We ran r²SCAN+rVV10 on YMgInTe3 (130) (Cmcm, no. 63) (Mg-terminated, with In beneath) and found that its calculated surface bandgap Eg is 1.33 eV.
When Sc2CoNi (P4/mmm, no. 123) is calculated with DFT (r2SCAN), the abs. cross section per particle volume (small sphere in water, 400–700 nm) is 15 μm²/μm³ and the abs. cross section per particle volume (small sphere in water, 700–1350 nm) is 8.7 μm²/μm³.
When MnVF5·2H2O (Imma) is calculated with r²SCAN+U, the √⟨u²⟩ per Cartesian component for Mn at 0 K is 0.048 angstrom, the √⟨u²⟩ per Cartesian component for V at 0 K is 0.041 angstrom, the √⟨u²⟩ per Cartesian component for O at 0 K is 0.082 angstrom, the √⟨u²⟩ per Cartesian component for H at 0 K is 0.152 angstrom and the √⟨u²⟩ per Cartesian component for F at 0 K is 0.068 angstrom.
We ran DFT (r2SCAN) on CaGeC2O6 (R-3, no. 148) (on the lattice of CaSnC2O6) and found that its median of the energy distribution of optical transitions is 7.635 eV.
We ran r²SCAN+rVV10 on KAg2PSe3S (Cm, no. 8) and found that its VBM-referenced center of mass of the occupied Se 4p partial DOS is -3.27 eV, its number of electrons in occupied 3p states per S atom is 4.7 and its VBM-referenced center of mass of the occupied S 3p partial DOS is -3.84 eV.
When HgHfCl6 (R-3, no. 148) (+3% uniaxial strain along [0001]) is calculated with DFT (r2SCAN), the lowest optical phonon frequency at Γ (imaginary shown as negative) is 44.84 cm^-1, the average high-frequency dielectric constant is 4.085, the n_avg (long-wavelength limit, mean over directions) is 2.021 and the birefringence Δn (ne − no) is 0.077.
When YAuS2 (C2/c, no. 15) is calculated with r²SCAN+rVV10, the dNN(Au–S) is 2.29 angstrom and the dNN(Y–S) is 2.72 angstrom.
We ran DFT (r2SCAN) on Yb2O2(SO4) (C2/c, no. 15) and found that its hole effective mass along b is 2.2 m₀ and its mh* along c is 2.2 m₀.
When AgCoSe4 (P2/m, no. 10) is calculated with hybrid DFT (HSE06), the calculated energy gap is 0.00 eV.
We ran hybrid DFT (HSE06) on ZnMnO3 (C2/m, no. 12) and found that its largest sphere-integrated Mn moment magnitude is 2.66 μB.
When CaNi3(CO3)4 (R32) (at 300 K) is calculated with r²SCAN+U, the lattice heat conductivity is 2.9 W/mK, the phonon thermal conductivity of the isotopically pure crystal is 2.9 W/mK, the lattice thermal diffusivity is 1.1 mm²/s and the heat capacity at constant volume (Cv) is 2.57 MJ/(m³ K).
When the (010) surface of Y2CoB10 (Pbam) (ending in B over B and Y) is calculated with DFT (r2SCAN), the surface energy σ is 2.82 J m⁻².